Compound & Symmetry & Theory & Result \\
\hline
InSn5 & Cmmm & r²SCAN & unit cell volume (12 atoms) 326.0 Å³ \\
SrCaPt6Ga4 & P6/mmm, No. 191 & HISS & volume of the unit cell (12 atoms) 215.4 Å³ \\
BiSb & F-43m, No. 216 & PET-MAD-S 1.6 (machine-learned potential) & volume of the conventional unit cell (8 atoms) 360.3 Å³ \\
WSn2S6 & C2/m, No. 12 & r2SCAN+rVV10 & volume of the unit cell 402.2 Å³; number of formula units Z 2; volume per atom 22.35 Å³ \\
Mg4PdAl & I422, No. 97 & PET-OMAD-S (machine-learned potential) & volume of the unit cell 233.2 Å³; number of formula units Z 2 \\
In2Ga2P3As & P-4m2, No. 115 & OFR2 & unit cell volume 185.8 Å³; number of atoms in the cell 8 \\
CuGa2Te4 & I-42m, No. 121 & GGA-PBEsol & unit cell volume (14 atoms) 393.8 Å³ \\
K3Ag3P2 & R-3m, No. 166 & MACE-MPA-0 (machine-learned potential) & unit-cell volume (hexagonal axes, Z = 3) 654.9 Å³ \\
Ag4CuAl5 & P-6m2, No. 187 & r²SCAN & unit cell volume (10 atoms) 157.9 Å³ \\
HfZr2S6 & P-31m, No. 162 & rev-vdW-DF2 & unit cell volume (Z = 1) 200.1 Å³ \\
Cu3Se2 & P-421m & GGA-PBEsol & unit cell volume (10 atoms) 168.6 Å³ \\
NaSbS2 & C2/c, No. 15 & GGA-PBEsol & conventional cell volume 367.4 Å³; number of atoms in the cell 16 \\